Simulation summary

Within DFT-r2SCAN, the (101) GeSiS₄ surface [I4̄, #82] (terminated by half a plane of S over S and Ge, from the bulk band edges) is found to have a surface EA of 4.0 eV.